Calculated properties

Within r²SCAN+U, manganese scandium oxide (MnScO₃) [P2₁/c, No. 14] is found to have an elastic constant (C11) of 257 GPa, an elastic constant (C12) of 119 GPa, an elastic constant (C13) of 73.6 GPa, an elastic constant (C22) of 366 GPa, an elastic constant (C23) of 110 GPa and an elastic constant (C33) of 159 GPa. Within r²SCAN+U, calcium titanium oxide (CaTi₄O₈) [P1̄, No. 2] is found to have an elastic constant (C11) of 290 GPa, an elastic constant (C12) of 55.3 GPa, an elastic constant (C13) of 30.4 GPa, an elastic constant (C22) of 245 GPa, an elastic constant (C23) of 38.4 GPa and an elastic constant (C33) of 110 GPa. Within r2SCAN, terbium platinum germanide (TbPtGe) [Pnma, No. 62] is found to have an elastic constant (C44) of 75.7 GPa, an elastic constant (C55) of 63.9 GPa and an elastic constant (C66) of 47.8 GPa. Within r2SCAN, strontium germanide (Sr₅Ge₂) [C2/c, No. 15] is found to have an elastic constant (C11) of 40.3 GPa, an elastic constant (C12) of 16.7 GPa, an elastic constant (C13) of 13.7 GPa, an elastic constant (C22) of 36.1 GPa, an elastic constant (C23) of 17.2 GPa and an elastic constant (C33) of 37.5 GPa.